[r²SCAN] NiGa₂S₄ (C2), 300 K: lattice thermal conductivity along the a axis within a single 100 nm grain = 2.4 W/(m·K), phonon thermal conductivity in the b direction inside one 100 nm grain = 2.6 W/(m·K), lattice thermal conductivity along the c axis within a single 100 nm grain = 3.2 W/(m·K)
[r²SCAN] 10H-SiC (P3m1), 600 K: lattice thermal conductivity along the a axis within a single 100 nm grain = 67 W/(m·K), phonon thermal conductivity in the b direction inside one 100 nm grain = 67 W/(m·K), lattice thermal conductivity along the c axis within a single 100 nm grain = 40 W/(m·K)
[r²SCAN+rVV10] Ga₂Se₅ (I4/m), 600 K: lattice thermal conductivity along the a axis within a single 100 nm grain = 1.1 W/(m·K), phonon thermal conductivity in the b direction inside one 100 nm grain = 1.1 W/(m·K), lattice thermal conductivity along the c axis within a single 100 nm grain = 1.7 W/(m·K)
[r²SCAN] T2-MgAl₂C₂ (P-3m1), 300 K: lattice thermal conductivity along the a axis within a single 100 nm grain = 14 W/(m·K), phonon thermal conductivity in the b direction inside one 100 nm grain = 14 W/(m·K), lattice thermal conductivity along the c axis within a single 100 nm grain = 10 W/(m·K)
[r²SCAN] LiBeN (P21/c), at 600 K: lattice thermal conductivity along the a axis within a single 100 nm grain = 6.3 W/(m·K), phonon thermal conductivity in the b direction inside one 100 nm grain = 6.3 W/(m·K), lattice thermal conductivity along the c axis within a single 100 nm grain = 11 W/(m·K)
[r²SCAN] GaSiO3 (P-31m), at 300 K: lattice thermal conductivity along the a axis within a single 100 nm grain = 18 W/(m·K), phonon thermal conductivity in the b direction inside one 100 nm grain = 18 W/(m·K), lattice thermal conductivity along the c axis within a single 100 nm grain = 6.8 W/(m·K)
[r²SCAN] Nb₂Pd₃Se₈ (Pbam), 600 K: lattice thermal conductivity along the a axis within a single 100 nm grain = 0.79 W/(m·K), phonon thermal conductivity in the b direction inside one 100 nm grain = 0.65 W/(m·K), lattice thermal conductivity along the c axis within a single 100 nm grain = 6.7 W/(m·K)
[r²SCAN] MnGaSe₃ (Pnma), 300 K (remark: metallic, and in good metals electrons carry most of the heat; the lattice part leaves out scattering by electrons, so may be too high): lattice thermal conductivity along the a axis within a single 100 nm grain = 0.77 W/(m·K), phonon thermal conductivity in the b direction inside one 100 nm grain = 3.1 W/(m·K), lattice thermal conductivity along the c axis within a single 100 nm grain = 0.61 W/(m·K)